DFT results

r2SCAN run on Zr2Pd3Zn (space group P4mm) finished: n(Zr 4d) per atom summed over filled states = 3.0, Zr 4d-band center vs. EF (occupied states) = -2.61 eV, n(Pd 4d) per atom summed over filled states = 9.2, Pd 4d-band center vs. EF (occupied states) = -3.54 eV, n(Zn 3d) per atom summed over filled states = 9.9, Zn 3d-band center vs. EF (occupied states) = -7.59 eV
r2SCAN run on Ca3Ni2Si3 (space group Cmcm) finished: n(Ni 3d) per atom summed over filled states = 8.9, Ni 3d-band center vs. EF (occupied states) = -2.21 eV, n(Si 3p) per atom summed over filled states = 3.5, Si 3p-band center vs. EF (occupied states) = -2.52 eV
r2SCAN+rVV10 run on PbS (space group P6_3/m) finished: n(Pb 6s) per atom summed over filled states = 1.9, band center ε_6s − E_VBM of occupied Pb states = -6.96 eV, n(Pb 6p) per atom summed over filled states = 1.6, n(S 3p) per atom summed over filled states = 4.7, band center ε_3p − E_VBM of occupied S states = -2.03 eV
r2SCAN+rVV10 run on HgAsS2 (space group C2) finished: n(Hg 5d) per atom summed over filled states = 9.9, band center ε_5d − E_VBM of occupied Hg states = -6.68 eV, n(As 4s) per atom summed over filled states = 1.8, band center ε_4s − E_VBM of occupied As states = -10.39 eV, n(As 4p) per atom summed over filled states = 2.9, n(S 3p) per atom summed over filled states = 4.7
r2SCAN+rVV10 run on C10H6O2S2 (space group P2_1/c) finished: n(C 2p) per atom summed over filled states = 2.7, band center ε_2p − E_VBM of occupied C states = -4.66 eV, n(H 1s) per atom summed over filled states = 0.7, band center ε_1s − E_VBM of occupied H states = -6.04 eV, n(O 2p) per atom summed over filled states = 4.6, band center ε_2p − E_VBM of occupied O states = -3.46 eV
r2SCAN+rVV10 run on K3Na3CdBr8 (space group R-3m) finished: n(K 3p) per atom summed over filled states = 6.0, band center ε_3p − E_VBM of occupied K states = -11.66 eV, n(Cd 4d) per atom summed over filled states = 10, band center ε_4d − E_VBM of occupied Cd states = -6.66 eV, n(Br 4p) per atom summed over filled states = 5.7, band center ε_4p − E_VBM of occupied Br states = -0.86 eV
r2SCAN run on Sc2NbCo5B2 (space group P4/mbm) finished: n(Sc 3d) per atom summed over filled states = 1.9, Sc 3d-band center vs. EF (occupied states) = -2.42 eV, n(Nb 4d) per atom summed over filled states = 4.3, Nb 4d-band center vs. EF (occupied states) = -2.83 eV, n(Co 3d) per atom summed over filled states = 7.8, Co 3d-band center vs. EF (occupied states) = -2.19 eV
r2SCAN+U run on CoCrTeO6 (space group P-31c) finished: n(Te 5p) per atom summed over filled states = 1.2, Te 5p-band center vs. EF (occupied states) = -6.20 eV, n(O 2p) per atom summed over filled states = 5.0, O 2p-band center vs. EF (occupied states) = -3.43 eV
r2SCAN run on Mg2TaPd9 (space group P4/mmm) finished: n(Ta 5d) per atom summed over filled states = 3.6, Ta 5d-band center vs. EF (occupied states) = -3.39 eV, n(Pd 4d) per atom summed over filled states = 9.4, Pd 4d-band center vs. EF (occupied states) = -2.77 eV
r2SCAN run on Tl2VSe2F (space group P2_1/m) finished: n(Se 4p) per atom summed over filled states = 4.6, band center ε_4p − E_VBM of occupied Se states = -2.88 eV, n(F 2p) per atom summed over filled states = 5.6, band center ε_2p − E_VBM of occupied F states = -4.92 eV
r2SCAN+rVV10 run on TiTa4S10 (space group R3m) finished: n(Ti 3d) per atom summed over filled states = 2.6, Ti 3d-band center vs. EF (occupied states) = -3.13 eV, n(Ta 5d) per atom summed over filled states = 3.8, n(S 3p) per atom summed over filled states = 4.4, S 3p-band center vs. EF (occupied states) = -3.30 eV
r2SCAN+U run on Y2CoPtO6 (space group P2_1/c) finished: n(Y 4d) per atom summed over filled states = 1.2, band center ε_4d − E_VBM of occupied Y states = -3.91 eV, n(Co 3d) per atom summed over filled states = 7.2, band center ε_3d − E_VBM of occupied Co states = -2.90 eV, n(Pt 5d) per atom summed over filled states = 7.7, band center ε_5d − E_VBM of occupied Pt states = -3.90 eV
r2SCAN run on Ba2NiAu6Ge (space group R-3m) finished: n(Ba 5p) per atom summed over filled states = 6.0, Ba 5p-band center vs. EF (occupied states) = -14.23 eV, n(Ni 3d) per atom summed over filled states = 9.0, Ni 3d-band center vs. EF (occupied states) = -1.41 eV, n(Au 5d) per atom summed over filled states = 9.8, Au 5d-band center vs. EF (occupied states) = -4.65 eV
r2SCAN+rVV10 run on Rb5CoO2Se (space group P4/mmm) finished: n(Rb 4p) per atom summed over filled states = 6.0, band center ε_4p − E_VBM of occupied Rb states = -12.45 eV, n(Co 3d) per atom summed over filled states = 7.5, band center ε_3d − E_VBM of occupied Co states = -1.80 eV, n(O 2p) per atom summed over filled states = 5.2, band center ε_2p − E_VBM of occupied O states = -3.51 eV
r2SCAN run on Ba4TiIr3O12 (space group R-3m) finished: n(O 2p) per atom summed over filled states = 5.0, O 2p-band center vs. EF (occupied states) = -3.92 eV
r2SCAN run on Nb3Fe8Ni (space group R3m) finished: n(Nb 4d) per atom summed over filled states = 4.3, Nb 4d-band center vs. EF (occupied states) = -2.60 eV, n(Fe 3d) per atom summed over filled states = 6.8, Fe 3d-band center vs. EF (occupied states) = -2.61 eV, n(Ni 3d) per atom summed over filled states = 8.8, Ni 3d-band center vs. EF (occupied states) = -1.91 eV